r²SCAN+rVV10 run on orthorhombic LiCd₂InSe₂S₂ [Pmc2₁, no. 26] finished: compression modulus = 44 GPa
DFT-r2SCAN run on monoclinic Sr₃BiMnFeTa₂O₁₂ [Cc, no. 9] finished: compression modulus = 125 GPa
DFT-r2SCAN run on tetragonal NiMn₅N₅ [P4/nmm, no. 129] finished: compression modulus = 190 GPa
DFT-r2SCAN run on tetragonal FePdAl₂ [P4/mmm, no. 123] finished: compression modulus = 148 GPa
DFT-r2SCAN run on tetragonal La₃ScMg₂ [P4/mmm, no. 123] finished: compression modulus = 35 GPa
DFT-r2SCAN run on trigonal BiPtGaO₆ [P3̄1c, no. 163] finished: compression modulus = 151 GPa
DFT-r2SCAN run on tetragonal CdAl₂GeP₄ [I4̄2m, no. 121] finished: compression modulus = 83 GPa
PET-MAD-S 1.6 (machine-learned potential) run on rhombohedral Mg₃ZnSe₄ [R3̄m, no. 166] finished: compression modulus = 69 GPa
DFT-r2SCAN run on hexagonal TaVGeC [P6₃mc, no. 186] finished: compression modulus = 206 GPa
r²SCAN+rVV10 run on monoclinic PdV₂Se₂S₄ [C2/m, no. 12] finished: compression modulus = 45 GPa
DFT-r2SCAN run on orthorhombic Ni₅PdAl₆ [Cmmm, no. 65] finished: compression modulus = 175 GPa
DFT-r2SCAN run on TlAuS [P42/nmc] finished: compression modulus = 18 GPa
r²SCAN+U run on hexagonal NiAuO₂ [P6₃/mmc, no. 194] finished: compression modulus = 170 GPa
DFT-r2SCAN run on orthorhombic Ta₅CN₄ [Amm2, no. 38] finished: compression modulus = 347 GPa
DFT-r2SCAN run on Cu2ZnIn2S5 [Cm] finished: compression modulus = 74 GPa
DFT-r2SCAN run on Pd7Au4Cd [P-1] finished: compression modulus = 164 GPa
DFT-r2SCAN run on C15 HoIr₂ finished: compression modulus = 219 GPa
r²SCAN+rVV10 run on rhombohedral Na₃SmBr₆ [R3̄, no. 148] finished: compression modulus = 19 GPa
AM05 run on V [Im-3m] finished: compression modulus = 197 GPa; vs experimental value: bulk modulus 157 GPa (adiabatic)
DFT-r2SCAN run on orthorhombic ZrPd₃Si₃ [Cmcm, no. 63] finished: compression modulus = 161 GPa
DFT-PBEsol run on rhombohedral SrNiBr₆ [R3̄, no. 148] finished: compression modulus = 30 GPa
r²SCAN+U run on monoclinic PbNiCo₃O₈ [C2/m, no. 12] finished: compression modulus = 127 GPa
DFT-r2SCAN run on orthorhombic In₃AlN₄ [Pmn2₁, no. 31] finished: compression modulus = 157 GPa
DFT-r2SCAN run on Sc2Zr [C2/c] finished: compression modulus = 66 GPa